monoclinic BaSrCu2S3 (space group P21)
functional: DFT (r2SCAN)
enthalpy of formation: -1.43 eV/atom

tetragonal Sn2CuIn (space group P4/mmm)
functional: OFR2
enthalpy of formation: 0.27 eV/atom